Simulation summary

NbAl (No. 65) | DFT (r2SCAN) | Nb 4d orbital occupancy per atom: 4.4 | niobium 4d band centre (filled states only, Fermi level at zero): -2.30 eV | Al 3p orbital occupancy per atom: 2.1 | aluminum 3p band centre (filled states only, Fermi level at zero): -3.43 eV
TaW₃Mo₃Al (No. 146) | DFT (r2SCAN) | V/N: 16.0 Å³ per atom
SrRhPdSn₂ (No. 129) | DFT (r2SCAN) | strontium electric field gradient (V_zz): 0.38 ×10²¹ V/m² | asymmetry parameter of the electric field gradient at Sr: 0.00 | Sr quadrupolar coupling magnitude: 2.79 MHz | Sr NQR frequency ν_NQR (highest line): 0.465 MHz | palladium electric field gradient (V_zz): -3.57 ×10²¹ V/m² | asymmetry parameter of the electric field gradient at Pd: 0.00
Sr3Al4O9 (P-1), at 300 K | DFT (r2SCAN) | median MFP of heat-carrying phonons: 46 nm | median group speed of heat-conducting phonon modes: 3.2 km/s | median lifetime of the phonons responsible for heat conduction: 13 ps
Cd4Te3S (Pmn21), interstitial S, in the growth that favours it most | r2SCAN+rVV10 with HSE06 band edges (remark: further charges may be stable) | ΔE_f(q = -2) with the Fermi energy at the VBM: 4.75 eV
BaGeO₃(011) (No. 19), outermost layer BaO, subsurface O, from the bulk band edges | hybrid DFT (HSE06) | surface ionisation energy: 6.32 eV
CaAu₂Al₃ (No. 12) | DFT (r2SCAN) | absorption cross section per unit volume of a small sphere in water from 400 to 700 nm: 19 μm²/μm³ | absorption cross section per unit volume of a small sphere in water from 700 to 1350 nm: 4.3 μm²/μm³
Cs2SiH6 (Fm-3m), +2% uniaxial strain along [001] | MS2 | calculated E_g^dir: 3.310 eV
LaPdGa₂Al (No. 119) | DFT (r2SCAN) | lanthanum electric field gradient (V_zz): 3.46 ×10²¹ V/m² | asymmetry parameter of the electric field gradient at La: 0.00 | La quadrupolar coupling magnitude: 17.2 MHz | La NQR frequency ν_NQR (highest line): 3.69 MHz | palladium electric field gradient (V_zz): -2.44 ×10²¹ V/m² | asymmetry parameter of the electric field gradient at Pd: 0.00
C₆H₁₄N₄O₂ (No. 15) | r2SCAN+rVV10 shifted to the HSE06 gap | refractive index in the long-wavelength limit: 1.62 | ε_∞: 2.64 | index of refraction at 589 nm: 1.64 | optical birefringence (λ → ∞): 0.132 | birefringence Δn at 589 nm: 0.138 | Abbe number V_d: 56
MgCd₃S₂Se₂ (No. 160) | hybrid DFT (HSE06) | V/N: 21.0 Å³ per atom
Pd₄Ge₃Si (No. 6) | DFT (r2SCAN) | R at λ = 450 nm: 54 % | R at λ = 550 nm: 54 % | R at λ = 633 nm: 53 % | R at λ = 650 nm: 53 %
ZrSiC2 (P3m1) | DFT-PBEsol | enthalpy of formation: -0.02 eV atom⁻¹
TiNi₂Ir (No. 123) | DFT (r2SCAN) (remark: metallic, and in good metals electrons carry most of the heat) | B/G: 1.96 | P-wave velocity V_P: 5.82 km/s | speed of sound (transverse waves): 3.20 km/s | average sound velocity: 3.57 km/s | T_Debye: 458 K | minimum phonon thermal conductivity: 1.3 W/mK
Hf₄CrAlN₂ (No. 187) | DFT-PBEsol (remark: doubtful) | electronic density of states near the Fermi level (within about 0.2 eV): 1.024 states/eV per atom
Zr₂Pt₂AlSb (No. 122) | DFT (r2SCAN) | ε(0): 20.2
VCd₃ (No. 221), uniaxial strain ε = -1% along [110] | PBEsol+DMFT (remark: not the ground state) | largest persistent d-electron local moment in the paramagnet: 3.854 μB | max. instantaneous d moment: 4.000 μB
K2WSe4 (Pnma) | HSE06, with r2SCAN's spin-orbit correction | calculated bandgap of the photodiode absorber: 1.79 eV
Pnma PdSi(011) on P63/mmc YCuO2(10-10) | r2SCAN+rVV10 with HSE06 band edges (remark: this method failed a lab check: a barrier's change between two metals on one substrate) | E_c − E_F at the interface: 1.40 eV | E_F − E_v at the interface: 2.53 eV
MgNi4O8 (R-3m) | r2SCAN+U, with HSE06's ε∞ | frequency of the highest optical mode at the Γ point (LO–TO splitting included): 683 cm⁻¹
MnBrCl₂ (No. 12) | r2SCAN+U+rVV10 | antiferromagnetic ordering temperature: 25 K | mean-field ordering temperature: 58 K | Weiss temperature: -37 K | spin-wave bandwidth: 8.5 meV | maximum magnon velocity v_max: 3.2 km/s
MgCdSi2P4 (I-4), (110) surface, ending in P over CdSi and, on the other side, ending in P over MgSi | DFT (r2SCAN) | mean surface energy γ: 0.86 J m⁻² | unoccupied surface-state depth (E_c − E_ss): 0.37 eV | average of the principal surface stresses (mean of both faces, tension positive): 0.9 N/m
PuMgAsN (R-3m) | DFT (r2SCAN) | magnetic moment on the plutonium atom: 3.74 μB | magnetic moment on the arsenic atom: -0.09 μB | magnetic moment on the nitrogen atom: -0.34 μB
CsSrPuCl6 (P-31c) | r2SCAN+rVV10 | magnetic moment on the plutonium atom: 4.71 μB